Computed values

NiPtF₆ in R-3
functional: HSE
electronic dielectric constant: 2.91
RI: 1.71
refractive index anisotropy (Δn): 0.035
reflectance in the transparent region below the gap: 0.068
high-frequency polarizability α_∞: 8.90 Å³ per formula unit

AgGaAt4 in I-4
functional: r2SCAN+rVV10
principal EFG component V_zz at the At site: 116 ×10²¹ V/m²
quadrupole asymmetry parameter for astatine: 0.60